{"compound": "ZnWN2", "space_group": "P63mc", "method": "r²SCAN", "mean on site force constant (Zn) [N/m]": 165, "mean on site force constant (W) [N/m]": 621, "mean on site force constant (N) [N/m]": 301}
{"compound": "CsRbHCl", "space_group": "R3m", "system": "+1.6% biaxial strain in the (0001) plane", "method": "LDA", "energy relative to the unstrained cell [meV/atom]": 1.055, "mean in-plane stress, positive in tension [GPa]": 0.319}
{"compound": "SrMgGaGe2", "space_group": "I-4m2", "method": "r²SCAN", "resistivity times mean free path along worst axis [×10⁻¹⁶ Ω m²]": 36.1}
{"compound": "CoRh4Al5", "space_group": "P4/mmm", "method": "r²SCAN", "shear modulus [GPa]": 121, "Young's modulus [GPa]": 303, "Poisson ratio": 0.26, "density [g/cm³]": 7.82, "hydrostatic bulk modulus [GPa]": 208, "universal anisotropy index": 0.03}
{"compound": "monoclinic YAu5", "space_group": "Cm, No. 8", "method": "r²SCAN", "plasma frequency [eV]": 3.51, "rms Fermi velocity [×10⁵ m/s]": 4.21, "resistivity times mean free path [×10⁻¹⁶ Ω m²]": 18.8, "lowest plasma frequency [eV]": 3.32, "highest plasma frequency [eV]": 3.66, "resistivity times mean free path along best axis [×10⁻¹⁶ Ω m²]": 16.8}
{"compound": "C40 VSi2", "method": "GGA-PBEsol", "net magnetic moment [μB/atom]": 0.00}
{"compound": "Li4UPu3Se8", "space_group": "R-3m", "method": "r²SCAN", "mean Bader charge (Li) [e]": 0.91, "mean Bader charge (U) [e]": 1.87, "mean Bader charge (Pu) [e]": 1.70, "mean Bader charge (Se) [e]": -1.32}
{"compound": "tetragonal MgAuGa5", "space_group": "P4/mmm, No. 123", "method": "r²SCAN", "permittivity at 633 nm (ε1)": -21, "permittivity at 633 nm (ε2)": 27}
{"compound": "NiAsO4", "space_group": "I41md", "system": "at 300 K", "method": "r2SCAN+U", "lattice thermal conductivity within one 100 nm grain (a) [W/(m K)]": 7.7, "lattice thermal conductivity within one 100 nm grain (b) [W/(m K)]": 7.7, "lattice thermal conductivity within one 100 nm grain (c) [W/(m K)]": 15}
{"compound": "tetragonal MnAu4Al2", "space_group": "I4/mmm, No. 139", "method": "r²SCAN", "mean Bader charge (Mn) [e]": 0.99, "mean Bader charge (Au) [e]": -1.19, "mean Bader charge (Al) [e]": 1.89}
{"compound": "trigonal ordered Ge0.75Si0.25O2", "space_group": "P3221, No. 154", "system": "inner-shell 2p3/2 electrons of Si atoms", "method": "HSE", "binding energy from the valence band top [eV]": 98.33}
{"compound": "Ti2IrPtCu2Al2", "space_group": "P-4m2", "method": "r²SCAN", "nearest neighbours (Ti–Cu) [Å]": 2.62, "nearest neighbours (Ti–Ir) [Å]": 2.62, "nearest neighbours (Cu–Al) [Å]": 2.63, "nearest neighbours (Ir–Al) [Å]": 2.63, "nearest neighbours (Pt–Al) [Å]": 2.64}
{"compound": "bixbyite Dy2O3", "system": "zirconium at the dysprosium position (Zr(Dy)), at (0, 0, 0), Wyckoff 8a", "method": "r2SCAN with HSE06 band edges", "remark": "further charges may be stable", "unpaired electrons outside 4f shells (charge +1)": 0.00, "unpaired electrons outside 4f shells (charge 0)": 1}
{"compound": "MnFe2PdNi2", "space_group": "P4/mmm", "system": "(110) surface, 7.4 Å film", "method": "HSE", "work function [eV]": 4.48}
{"compound": "SrBi2SnO6", "space_group": "R3", "method": "r²SCAN", "remark": "signs depend on the cell's orientation", "second-harmonic coefficient (d31) [pm/V]": 6.10, "second-harmonic coefficient (d33) [pm/V]": 3.60, "second-harmonic coefficient (d22) [pm/V]": 2.71, "second-harmonic coefficient (d11) [pm/V]": 2.51}
{"compound": "Nb3W2Mo", "space_group": "P2/m", "system": "+2.25% uniaxial strain along [001]", "method": "HSE", "lowest optical phonon at the zone centre (negative if imaginary) [cm⁻¹]": 106.3}
{"compound": "Y2Cu3Zn", "space_group": "Fmmm", "method": "r²SCAN", "resistivity times mean free path along worst axis [×10⁻¹⁶ Ω m²]": 11.2}
{"compound": "tetragonal ordered In0.25Al0.75Sb", "space_group": "I-42m, No. 121", "system": "(100)-plane biaxial strain: -1%", "method": "HSE", "calculated smallest direct gap [eV]": 1.736}
{"compound": "rhombohedral Ag6Au7", "space_group": "R-3m, No. 166", "method": "r²SCAN", "net magnetic moment [μB/atom]": 0.00}
{"compound": "tetragonal La2InO2", "space_group": "I4/mmm, No. 139", "method": "r²SCAN", "largest atomic moment [μB]": 0.65, "magnetisation [T]": 0.00, "lead of parallel spins over the best other order [meV per magnetic atom]": -32}
{"compound": "tetragonal Ba2Bi", "space_group": "I4/mmm, No. 139", "method": "r²SCAN", "resistivity at 300 K (a) [μΩ cm]": 86, "resistivity at 300 K (c) [μΩ cm]": 1100}
{"compound": "tetragonal LaFeSi", "space_group": "P4/nmm, No. 129", "method": "r²SCAN", "magnon bandwidth [meV]": 472}
{"compound": "rhombohedral CaBi3O6", "space_group": "R-3, No. 148", "method": "r²SCAN", "states at the Fermi level per eV per atom of its element (Ca 3d)": 0.030, "states at the Fermi level per eV per atom of its element (Bi 6s)": 0.18, "states at the Fermi level per eV per atom of its element (Bi 6p)": 0.046, "states at the Fermi level per eV per atom of its element (O 2p)": 0.29}
{"compound": "trigonal PdO2", "space_group": "P-3m1, No. 164", "method": "r²SCAN", "volume [Å³/atom]": 11.8}